{"formula": "silver aluminum oxide (AgAlO₂)", "sg": "#122", "xc": "DFT (r2SCAN)", "cell volume (Z = 4) [Å³]": 202.5}
{"formula": "Ba₃O₇Ti₂", "sg": "#42", "xc": "MACE-MPA-0 (machine-learned potential)", "cell volume (48 atoms) [Å³]": 716.0}
{"formula": "CoFe₂Ni₂", "sg": "#107", "xc": "PET-OMat-S (machine-learned potential)", "cell volume [Å³]": 111.5, "number of formula units Z": 2}
{"formula": "Mn2V3O8", "sg": "R-3", "xc": "r2SCAN+U", "cell volume (hexagonal axes, 39 atoms) [Å³]": 446.9, "volume per atom [Å³]": 11.46}
{"formula": "Cr8Al", "sg": "I4/mmm", "xc": "PET-OMat-S (machine-learned potential)", "cell volume [Å³]": 213.1, "number of atoms in the cell": 18}
{"formula": "molybdenum(VI) oxide (MoO₃)", "sg": "#9", "xc": "PET-OMAD-S (machine-learned potential)", "cell volume [Å³]": 219.7, "number of formula units Z": 4}
{"formula": "Au₃In₄Sr", "sg": "#123", "xc": "DFT (r2SCAN)", "cell volume [Å³]": 195.1, "number of formula units Z": 1, "volume per atom [Å³]": 24.39}
{"formula": "Gd2HfO5", "sg": "Cmcm", "xc": "DFT (r2SCAN)", "cell volume (Z = 4) [Å³]": 512.6, "volume per atom [Å³]": 16.02}
{"formula": "V2WMo", "sg": "F-43m", "xc": "DFT (r2SCAN)", "cell volume (16 atoms) [Å³]": 231.5, "volume per atom [Å³]": 14.47}
{"formula": "NbNi₂Sn", "sg": "#225", "xc": "vdW-DF-cx", "cell volume (16 atoms) [Å³]": 230.4}
{"formula": "TlBaI3", "sg": "R3c", "xc": "HSEsol", "cell volume (hexagonal axes) [Å³]": 1494, "number of atoms in the cell": 30}
{"formula": "Zr3RuFe2", "sg": "P4/mmm", "xc": "DFT (r2SCAN)", "remark": "doubtful", "cell volume (Z = 1) [Å³]": 101.1}
{"formula": "Ba₂CuPdSn₆", "sg": "#38", "xc": "SOGGA11", "cell volume [Å³]": 568.8, "number of atoms in the cell": 20}
{"formula": "NNa₂O₆P", "sg": "#6", "xc": "SevenNet-0 (machine-learned potential)", "cell volume (10 atoms) [Å³]": 146.3, "volume per atom [Å³]": 14.63}
{"formula": "PoRhSc", "sg": "#216", "xc": "DFT (r2SCAN)", "cell volume (Z = 4) [Å³]": 264.8}
{"formula": "AlNbO₈Zr₂", "sg": "#82", "xc": "DFT (PBEsol)", "cell volume (Z = 2) [Å³]": 252.8}
{"formula": "NiNp3O10", "sg": "P-1", "xc": "r2SCAN+U", "cell volume (14 atoms) [Å³]": 198.1}
{"formula": "Zn2Ga2S5", "sg": "C2", "xc": "DFT (r2SCAN)", "cell volume [Å³]": 742.7, "number of atoms in the cell": 36, "volume per atom [Å³]": 20.63}
{"formula": "MgHfIrTl", "sg": "F-43m", "xc": "hybrid DFT (HSE06)", "cell volume (16 atoms) [Å³]": 286.1}
{"formula": "cadmium germanium nitride (CdGeN₂)", "sg": "#156", "xc": "DFT (PBEsol)", "cell volume (Z = 1) [Å³]": 53.79}
{"formula": "CCl₆In₄O", "sg": "#160", "xc": "HSE06+D3", "cell volume (hexagonal axes, 36 atoms) [Å³]": 1130, "volume per atom [Å³]": 31.38}
{"formula": "Rb2CdSbH", "sg": "P21/m", "xc": "PET-OMat-S (machine-learned potential)", "cell volume (Z = 2) [Å³]": 363.4}
{"formula": "Co₂La₆Mn", "sg": "#162", "xc": "DFT (PBEsol)", "cell volume [Å³]": 255.5, "number of atoms in the cell": 9, "volume per atom [Å³]": 28.39}
{"formula": "manganese gallium nitride (Mn₃GaN)", "sg": "#221", "xc": "DFT (PBEsol)", "cell volume (5 atoms) [Å³]": 51.72, "volume per atom [Å³]": 10.34}